DFT results

DFT-r2SCAN gives the Ni₃Pt₅(001) surface [P4/mmm] (Pt termination above Ni, Pt, Pt, Ni, Pt and Ni) an E_vac − EF of 5.50 eV. r²SCAN+DMFT at 600 K with a fixed double counting, paramagnetic gives CCo₂Mo₄ [Fd3̄m] a DMFT gap in the paramagnetic phase of 0.0 eV, a ratio of the DMFT effective mass to the band mass of 1.30, a Sommerfeld coefficient γ per formula unit from DMFT of 22.5 mJ/(mol K²), an instantaneous local moment from dynamical mean-field theory of 1.747 μB and a long-time local moment from DMFT of 0.23 μB. DFT-r2SCAN predicts that Sc4AgAu2Zn [R-3m] has a ρλ product along the least favorable axis of 14.4 ×10⁻¹⁶ Ω m². DFT-HSE06 gives Ca₂Cu₂GaLaO₇ [P1] a theoretical energy band gap of 2.38 eV.